First-principles data

GaGeO3 (P-31m) (-2.4% uniaxial strain along [11-20]) was studied in HSE06+BSE, where its index of refraction at 589 nm (excitons included) equals 1.962.

Within HSE06+BSE, Ba3CaO4 (Cmmm) is found to have an index of refraction at 589 nm (excitons included) of 2.094.

MgBeZn4S6 (Cm) (-2% uniaxial strain along [100]) was studied in G0W0+BSE, where its index of refraction at 589 nm (excitons included) equals 2.413.